Computed values

PET-MAD-S 1.6 (machine-learned potential) predicts that ZrTiGeSi3 (space group C2) has a unit cell volume of 189.3 Å³ and a number of formula units Z of 2. PET-OMat-S (machine-learned potential) predicts that Pr2Co3CuB4 (space group C222) has a unit cell volume of 262.7 Å³ and a number of formula units Z of 2. r²SCAN predicts that Hf2Cu2Ga3 (space group I4/mmm) has a unit cell volume of 218.7 Å³ and a number of formula units Z of 2. GGA-PBEsol gives CaAgSiGe2 (space group I4mm) a unit cell volume (10 atoms) of 197.6 Å³. SevenNet-0 (machine-learned potential) predicts that Ti3Co3Ge2Si (space group P-6) has a unit cell volume of 122.0 Å³ and a number of atoms in the cell of 9. PET-OMat-S (machine-learned potential) predicts that Ba4Sr3MgSi4 (space group Pm) has a unit cell volume of 410.8 Å³, a number of atoms in the cell of 12 and a volume per atom of 34.23 Å³. SevenNet-l3i5 (machine-learned potential) gives Ni3Fe (space group Pmmn) a unit cell volume (8 atoms) of 87.29 Å³. r²SCAN gives CaScGe (space group P4/nmm) a unit cell volume of 149.3 Å³ and a number of atoms in the cell of 6. r²SCAN gives Mg2Co5GeB2 (space group P4/mbm) a unit cell volume (20 atoms) of 210.8 Å³ and a volume per atom of 10.54 Å³. PBE+D3(BJ) predicts that Sb2STe2 (space group R3m) has a unit cell volume (hexagonal axes, 15 atoms) of 424.0 Å³. r²SCAN gives ZrPdSi (space group F-43m) a unit cell volume (12 atoms) of 224.4 Å³ and a volume per atom of 18.70 Å³. r²SCAN gives Ba2TiO4 (space group P21/c) a unit cell volume (Z = 4) of 497.6 Å³ and a volume per atom of 17.77 Å³. r2SCAN+rVV10 predicts that Cu2O2(SeO4) (space group C2/c) has a unit cell volume (36 atoms) of 427.3 Å³ and a volume per atom of 11.87 Å³. r²SCAN predicts that Ti4RuAu (space group P4/mmm) has a unit cell volume (6 atoms) of 96.68 Å³. r2SCAN+rVV10 gives perovskite KCoF3 (space group Pm-3m) a unit cell volume (5 atoms) of 65.55 Å³. PET-OMat-S (machine-learned potential) predicts that half-Heusler MgCuBi has a unit cell volume of 265.8 Å³ and a number of formula units Z of 4. SevenNet-0+D3(BJ) (machine-learned potential) predicts that Zr3GeO8 (space group P-4m2) has a unit cell volume (Z = 1) of 133.7 Å³. r2SCAN+U predicts that BaYMn2O5 (space group P4/nmm) has a unit cell volume of 235.6 Å³, a number of atoms in the cell of 18 and a volume per atom of 13.09 Å³. r2SCAN+rVV10 gives HfNbVN3 (space group P312) a unit cell volume (12 atoms) of 128.8 Å³ and a volume per atom of 10.73 Å³. r²SCAN predicts that Cu2CdSiS4 (space group I-42m) has a unit cell volume (16 atoms) of 305.3 Å³. rev-vdW-DF2 gives orthorhombic GeSe a unit cell volume of 188.8 Å³ and a number of atoms in the cell of 8. vdW-DF3-opt1 predicts that Ga2AlBSb4 (space group P3m1) has a unit cell volume of 208.5 Å³ and a number of formula units Z of 1. GGA-PBE gives Ta5B6 (space group Cmmm) a unit cell volume (22 atoms) of 236.7 Å³. GFN1-xTB (tight binding) predicts that 2H-Si has a unit cell volume of 88.11 Å³, a number of atoms in the cell of 4 and a volume per atom of 22.03 Å³. RPBE+D3 gives cubic BaSnO3 a unit cell volume of 74.12 Å³ and a number of atoms in the cell of 5. r²SCAN predicts that LiNiPd2 (space group P2/m) has a unit cell volume (4 atoms) of 53.20 Å³. r²SCAN gives CdAg5In2 (space group I4/mmm) a unit cell volume of 301.5 Å³, a number of atoms in the cell of 16 and a volume per atom of 18.84 Å³. r²SCAN predicts that CdInAlSe3Te (space group P1) has a unit cell volume (Z = 1) of 204.9 Å³ and a volume per atom of 29.27 Å³. GGA-PBEsol gives GaAlPSb (space group P2/m) a unit cell volume of 198.1 Å³ and a number of atoms in the cell of 8. HSE gives Ac4O5Te (space group P-3m1) a unit cell volume of 212.9 Å³, a number of atoms in the cell of 10 and a volume per atom of 21.29 Å³. r²SCAN predicts that Li2ZnSiO4 (space group I-42m) has a unit cell volume of 160.0 Å³ and a number of atoms in the cell of 16. PET-OMat-S (machine-learned potential) gives ordered Mg0.5Zn0.5Se0.5Te0.5 (space group Pmm2) a unit cell volume of 114.1 Å³ and a number of atoms in the cell of 4.